crystal	symmetry	theory	result
FeGa₂S₅	#31	PET-MAD, harmonic, on a structure that the potential relaxed and DFT didn't	upper-to-lower edge frequency ratio of the lowest phonon band gap (machine-learning potential, 1 if no gap) 1; zero-point energy from a machine-learned potential 47.6 meV per atom; S_vib (298 K, MLIP) 199.2 J/(mol K)
BaPdP	#194	DFT (PBEsol)	lowest q = 0 optical phonon frequency ν_opt (minus sign if imaginary) 64.75 cm⁻¹; αV/3 (300 K) 10.77 10⁻⁶/K; Grüneisen constant γ at 300 K 1.413; heat capacity at constant pressure (300 K) 73.41 J/(mol K); entropy (298.15 K) 119.04 J/(mol K)
Nb₂CuGa₃	#194	r2SCAN meta-GGA	distance to the convex hull 10 meV per atom; cohesive energy 4.60 eV per atom; density of states at the Fermi energy 0.21 per eV per atom; γ_band 2.94 mJ/(mol K²); ρ 8.57 g/cm³
Ir₂Ga₅	#15	r2SCAN meta-GGA	distance to the convex hull 23 meV per atom; cohesive energy 4.50 eV per atom; density of states at the Fermi energy 0.15 per eV per atom; γ_band 2.52 mJ/(mol K²); ρ 10.74 g/cm³; spin-orbit-corrected formation energy per atom -0.418 eV per atom
C₂CuN₂Se₂	#12	PBEsol+DMFT	Sommerfeld constant 7.966 mJ/(mol K²)
Ta₅GaGe₂	#140	r2SCAN meta-GGA	distance to the convex hull 24 meV per atom; cohesive energy 6.69 eV per atom; density of states at the Fermi energy 0.63 per eV per atom; γ_band 11.84 mJ/(mol K²); ρ 14.1 g/cm³; spin-orbit-corrected formation energy per atom -0.411 eV per atom
Y2Ir12P7	P-3	r2SCAN meta-GGA	distance to the convex hull 29 meV per atom; cohesive energy 6.33 eV per atom; density of states at the Fermi energy 0.44 per eV per atom; γ_band 22.1 mJ/(mol K²); ρ 14.45 g/cm³; spin-orbit-corrected formation energy per atom -0.707 eV per atom
RbMnP	P4/nmm	r2SCAN+rVV10	phonon entropy at 50 K 12.6 J/(mol K); phonon entropy at 100 K 37.5 J/(mol K); phonon entropy at 200 K 77.7 J/(mol K); phonon entropy at 298 K 104.7 J/(mol K); phonon entropy at 600 K 155.4 J/(mol K); phonon entropy at 1000 K 193.2 J/(mol K)